MnZn6 (R-3m) was studied in r2SCAN, where its net spin moment equals 0.0 μB/atom. Cu2ZrF8 (I222) was studied in r2SCAN+U, where its net spin moment equals 0.0 μB/atom. Within rev-vdW-DF2, AuAsS (P2_1) is found to have a net spin moment of 0.0 μB/atom. potassium orthotungstate (K2WO4) (C2/m) was studied in r2SCAN, where its net spin moment equals 0.0 μB/atom.